First-principles data

r2SCAN+U run on CeIn2GaI6 in R3, rhombohedral finished: site-resolved magnetic moment (Ce) = 1.03 μ_B